r2SCAN+rVV10 gives GeS4 (space group I-4c2) a cell volume of 506.8 Å³ and a number of formula units Z of 4.
r2SCAN+U+rVV10 predicts that CrF$_5$ (space group No. 62) has a cell volume V of 322.1 Å³ and a number of formula units Z of 4.